Within CHGNet 0.3.0 (machine-learned potential), SnO2 in P6222 is found to have a cell volume (Z = 3) of 207.0 Å³ and a volume per atom of 23.00 Å³.

LaGdFeSi2 in C2/m was studied in DFT (PBE), where its cell volume (20 atoms) equals 417.6 Å³.

Within MACE-MPA-0 (machine-learned potential), trigonal TaTi2O6 in P-31c is found to have a unit cell volume of 198.1 Å³ and a number of atoms in the cell of 18.

orthorhombic CaCuAs2 in Pnma was studied in DFT (r2SCAN), where its cell volume (Z = 4) equals 318.9 Å³.